DFT results

Ac$_2$NpTe$_6$Tl$_3$ (C2/m), 237Np Mössbauer spectrum by r2SCAN+rVV10 => isomer shift against NpAl2 (Np) 24 mm/s
Rb3U3NpS8 (R-3m), 237Np Mössbauer spectrum by r2SCAN+rVV10 => isomer shift against NpAl2 (Np) 16 mm/s